Calculations on Pt6Ge5 [P21/m] with r2SCAN yield a bulk modulus of 165 GPa.
Calculations on MoSeCl3 [C2/c] with r2SCAN+U+rVV10 yield a bulk modulus of 18 GPa.
Calculations on GaRhO3 [R-3] with r2SCAN yield a bulk modulus of 236 GPa.
With PET-OMat-S (machine-learned potential), we obtain for Mn2CoGa3 [P4/mmm] a bulk modulus of 118 GPa.
Calculations on Pt4Cu3Al [I4/mmm] with MACE-MPA-0 (machine-learned potential) yield a bulk modulus of 186 GPa.
Calculations on Mn3Fe [P4/mmm] with r2SCAN yield a bulk modulus of 89 GPa.
Calculations on Mg3HfTi2N6 [C2/m] with r2SCAN yield a bulk modulus of 209 GPa.
With r2SCAN, we obtain for La2PdZn [P21/m] a bulk modulus of 49 GPa.
With PBEsol, we obtain for YHfCu4 [P4/mmm] a bulk modulus of 117 GPa.
With r2SCAN, we obtain for LaAu4Zn6 [P-6m2] a bulk modulus of 105 GPa.
Calculations on Fe3Pd [Fm-3m] with r2SCAN yield a bulk modulus of 179 GPa.
With r2SCAN, we obtain for BiAsO4 [P21/c] a bulk modulus of 87 GPa.